{"compound": "sodium calcium orthosilicate (Na2CaSiO4)", "space_group": "No. 198", "experiment": "density = 2.79 g/cm³ (isometric)", "method": "r²SCAN", "mass density [g/cm^3]": 2.87, "atomisation energy per atom [eV per atom]": 5.14}
{"compound": "Na4Zn2TiSnS2Se6", "space_group": "No. 8", "method": "SCAN", "remark": "doubtful: it includes the strain energy of another functional's geometry", "enthalpy of formation [eV per atom]": -1.00}
{"compound": "germanium disulfide (GeS2)", "space_group": "No. 43", "system": "+0.8% [010] uniaxial strain", "method": "r²SCAN", "remark": "without LO-TO splitting", "ω_max(Γ) [cm-1]": 433}
{"compound": "HoCuSb2", "space_group": "P4/nmm", "method": "r²SCAN", "electron-phonon resistivity at 300 K [μΩ cm]": 20.0}